Simulation summary

- Sr₂IrRhN₂ in Pmmm: PBEsol+DMFT electronic heat capacity coefficient γ 6.246 mJ/(mol K²)
- LaNiSnN in P4/nmm: PBEsol+DMFT electronic heat capacity coefficient γ 5.284 mJ/(mol K²)
- Rh₃NiAl₆ in Amm2: PBEsol+DMFT electronic heat capacity coefficient γ 10.58 mJ/(mol K²)
- Ti₂Au₃ in I4/mmm: PBEsol+DMFT electronic heat capacity coefficient γ 20.725 mJ/(mol K²)
- Ta₅Mo₂ in R3̄m: PBEsol+DMFT electronic heat capacity coefficient γ 16.618 mJ/(mol K²)
- ReFe₂Al₃ in P2/m: PBEsol+DMFT electronic heat capacity coefficient γ 26.742 mJ/(mol K²)
- PtNiSi4 in R-3m: PBEsol+DMFT electronic heat capacity coefficient γ 4.470 mJ/(mol K²)
- Ta2MnFe in P4/mmm, (110) surface, 6.4 Å film: PBEsol+DMFT electronic heat capacity coefficient γ 28.580 mJ/(mol K²)
- Mg₂NiGaO₆ in R3, +0.5% biaxial strain in the (0001) plane: PBEsol+DMFT electronic heat capacity coefficient γ 8.17 mJ/(mol K²)
- TaVSSe₃ in P3m1: PBEsol+DMFT electronic heat capacity coefficient γ 14.226 mJ/(mol K²)
- RhAgTe4 in P2/m, (100) surface, 10.2 Å film: PBEsol+DMFT electronic heat capacity coefficient γ 5.988 mJ/(mol K²)
- Zr₂NiSi₂ in Immm: PBEsol+DMFT electronic heat capacity coefficient γ 8.980 mJ/(mol K²)
- Pt2Ni3Al5 in P4/mmm, (110) surface, 8.3 Å film: PBEsol+DMFT electronic heat capacity coefficient γ 10.39 mJ/(mol K²)
- (100)-oriented Ru₃Al₂B₂ surface in Cmmm, 7.6 Å film: PBEsol+DMFT electronic heat capacity coefficient γ 11.067 mJ/(mol K²)
- Ta₃RuVN₅ in P3m1: PBEsol+DMFT electronic heat capacity coefficient γ 14.33 mJ/(mol K²)
- MnZn₂Al₆ in P6̄2c: PBEsol+DMFT electronic heat capacity coefficient γ 13.554 mJ/(mol K²)